triclinic VO2 (P1) | r2SCAN+U | shortest V–O distance: 1.71 angstrom
scheelite-type BaMoO4 (I41/a), +2.4% uniaxial strain along [100], other dimensions held | SOGGA11 | mean clamped-ion dielectric constant: 3.223 | directionally averaged long-wavelength refractive index: 1.795
tetragonal CrZrF6 (I4/mmm) | r2SCAN+U | energy above the convex hull: 37 meV per atom | volumetric mass density: 3.06 g/cm^3
monoclinic RuSe2 (C2/m), +1.2% shear strain between [001] and [010] | rVV10 | E_strain: 0.571 meV per atom | τ: 0.723 GPa
triclinic C16H20Cu2MgN2O22 (P-1) | r2SCAN+rVV10 | cell volume per atom: 9.0 Å3/atom
tetragonal Co5GaAl2B2 (P4/mbm), V_Co^{×}, site 8j at 0.07 0.22 0.5, Co-rich | r2SCAN meta-GGA | E_f (unrelaxed): 1.60 eV | change in net magnetisation: 0.9 μB
orthorhombic Li2Sm2Ge3 (Cmcm), (0 0 1) face, outermost layer LiGe, subsurface Sm2Ge | r2SCAN meta-GGA | work function Φ: 3.62 eV
orthorhombic RbHfF5 (Cmce), Ba_Rb, in the growth that favours it most | r2SCAN with HSE06 band edges (remark: further charges may be stable) | E_form at the VBM (q = +1): -6.24 eV
tetragonal SrAu2Bi2 (I4/mmm) | r2SCAN+rVV10 | density of electronic states at εF: 0.36 per eV per atom
monoclinic ZnBe2Se3 (Cc), Be(1s) photoemission peak | HSE06 hybrid DFT | EB measured from E_VBM: 111.91 eV
orthorhombic MgNiIn (Pnma), (0 1 0) face, 10.7 Å film | rev-vdW-DF2 (remark: doubtful: it includes the strain energy of another functional's geometry) | surface energy: 1.05 J m⁻²
I-43d Y2C3(110) on I-42d CuInSe2(110) | r2SCAN+rVV10 with HSE06 band edges (remark: this method failed a lab check: a barrier's change between two metals on one substrate) | electron Schottky barrier: -0.33 eV | hole Schottky barrier: 1.07 eV
AuGaS2 (P42/m) | GGA-PBEsol | total (electronic + ionic) dielectric constant: 5.8
cubic Zn3HgSn8 (Pm-3m) | DFT-LDA | lowest zone-center optical phonon frequency (negative if imaginary): 34.61 cm⁻¹
rhombohedral HfMoWC2 (R3m) | SevenNet-0 (machine-learned potential) | Voigt–Reuss–Hill shear modulus: 57.65 GPa | Hill Young's modulus EH: 160.0 GPa | C11: 292.7 GPa | C12: 168.4 GPa | C13: 221.8 GPa | C33: 380.6 GPa
rhombohedral Be2Cd2HgTe5 (R3m) | PET-OMat-S+D3(BJ) (machine-learned potential) | lowest zone-center optical phonon frequency (negative if imaginary): 10.84 cm⁻¹
Cs3MgBr5 (I4/mcm) | r2SCAN+rVV10 shifted to the HSE06 gap | direct-transition absorption onset at α = 1 × 10⁴ cm⁻¹: 5.31 eV | theoretical absorption edge offset above Eg: 0.14 eV | direct-transition absorption onset at α = 10 × 10⁴ cm⁻¹: 6.50 eV | direct-transition absorption coefficient α(589 nm): 0.00 per μm | η_max of an ideal 0.5 μm thick solar cell (direct transitions only): 0.0 %
monoclinic YIn2SnSe4 (P2/m) | r2SCAN+rVV10 | real part of the dielectric function at 633 nm: 14 | imaginary part of the relative permittivity at 633 nm: 7.5
hexagonal CaNi2In9 (P6/mmm) | r2SCAN meta-GGA (remark: metallic, and in good metals electrons carry most of the heat) | Pugh ratio (K/G): 4.26 | vl: 3.29 km/s | shear wave velocity: 1.39 km/s | average sound speed v_avg: 1.57 km/s | Debye temperature (ΘD): 164 K | minimum lattice contribution to the thermal conductivity: 0.41 W/mK
ZrCu2P2 (P-3m1) | r2SCAN+SOC (remark: The undoped crystal's own electrons and holes change the coefficient by 10 μV/K or more up to 10²¹ per cm³ at 300 K, up to 10²¹ at 600 K and up to 10²¹ at 900 K, and the second set's often at heavier doping and lower temperature too. Those values, of which some even have their sign reversed, hang on the overlap, and on giving electrons and holes the same relaxation time. r2SCAN can close a real gap. HSE06 gives these bands no gap) | thermopower S (undoped, a direction, 300 K): 4 μV K⁻¹ | thermopower S (undoped, a direction, 600 K): 8 μV K⁻¹ | thermopower S (undoped, a direction, 900 K): 12 μV K⁻¹ | intrinsic c-axis thermopower at 300 K: -10 μV K⁻¹ | intrinsic c-axis thermopower at 600 K: -17 μV K⁻¹ | intrinsic c-axis thermopower at 900 K: -22 μV K⁻¹
rhombohedral Ca3MgAlCO2N (R3m), (10-17) face | r2SCAN meta-GGA | surface energy: 1.01 J m⁻²
orthorhombic CaSn2O3 (Pnma), hole carriers | r2SCAN+SOC | thermopower at 900 K for a doping level of 1e+18 cm⁻³: 734 μV K⁻¹ | thermopower at 900 K for a doping level of 1e+19 cm⁻³: 536 μV K⁻¹ | thermopower at 900 K for a doping level of 1e+20 cm⁻³: 338 μV K⁻¹ | thermopower at 900 K for a doping level of 1e+21 cm⁻³: 148 μV K⁻¹
monoclinic MgGeO3 (P2_1/m), at 600 K | r2SCAN+rVV10 | size of cubic forces relative to harmonic forces in per cent for classical thermal motion: 21 | 4ph percentage of the scattering rate of heat-carrying modes: 12 | percentage contribution of tunneling to thermal conductivity: 6
HfZr (Pmma) | r2SCAN meta-GGA | absolute value of the nuclear quadrupole coupling constant of zirconium: 20.2 MHz | max. NQR freq. (Zr): 6.02 MHz
triclinic BiZn2VO6 (P-1), Bi_Zn, site 2i at 0.28 0.91 0.59 | r2SCAN with HSE06 band edges (remark: further charges may be stable) | Ec − ε(2+/3+): 3.25 eV | ε(+/2+) − Ev: 0.90 eV | Ec − ε(+/2+): 3.14 eV
cubic Tl3NbSe4 (I-43m) | PBEsol+DMFT | long-time d-shell moment in the paramagnet (maximum over sites): 0.000 μB | largest instantaneous d-shell magnetic moment: 1.677 μB
a-O0.6667Hf0.1667Si0.1667, Ir_Hf, mean over sites | HSE06 hybrid DFT (remark: this method missed its lab check; a learned potential made the glass) | vertical charge transition level above the VBM, charge -1 to 0: 1.36 eV | vertical CTL (-1 → 0) depth from the CBM: 4.57 eV | vertical charge transition level above the VBM, charge -2 to -1: 2.30 eV | vertical CTL (-2 → -1) depth from the CBM: 3.64 eV | vertical charge transition level above the VBM, charge -2 to -3: 5.89 eV | vertical CTL (-2 → -3) depth from the CBM: 0.05 eV
orthorhombic Sr2PtSn3 (Fmmm) | r2SCAN meta-GGA | plasma energy: 2.91 eV | root mean square (RMS) electron velocity on the Fermi surface: 4.94 ×10⁵ m/s | product of electrical resistivity ρ and carrier mean free path λ: 30.4 ×10⁻¹⁶ Ω m² | minimum plasma energy ħω_p: 2.18 eV | ωp,max: 3.35 eV | product of resistivity and electron mean free path along the most favourable axis: 22.9 ×10⁻¹⁶ Ω m²
rhombohedral La2GeI2 (R-3m), As_Ge | HSE06 hybrid DFT | ε(0/+) − Ev: 0.68 eV | Ec − ε(0/+): 0.02 eV
cubic MgTiRhAl (F-43m), hole carriers | r2SCAN+SOC (remark: The undoped crystal's own electrons and holes change the coefficient by 10 μV/K or more up to 10¹⁸ per cm³ at 600 K and up to 10¹⁹ at 900 K, and the second set's often at heavier doping and lower temperature too. Those values hang on the gap, and on giving electrons and holes the same relaxation time. HSE06 gives these bands a gap of 1.11 eV) | thermopower at 300 K for a doping level of 1e+18 cm⁻³: 767 μV K⁻¹ | thermopower at 300 K for a doping level of 1e+19 cm⁻³: 569 μV K⁻¹ | thermopower at 300 K for a doping level of 1e+20 cm⁻³: 373 μV K⁻¹ | thermopower at 300 K for a doping level of 1e+21 cm⁻³: 191 μV K⁻¹
tetragonal Cs4Pb3Cl10 (I4/mmm) | r2SCAN+SOC | Eg (r2SCAN+SOC): 1.54 eV
Pna21 BeSiN2(100) on Fm-3m MgO(100) | r2SCAN+rVV10 | work of separation (WoS): 1.47 J m⁻² | smallest cross-interface atomic separation: 1.74 angstrom | interface dipole barrier: 2.34 eV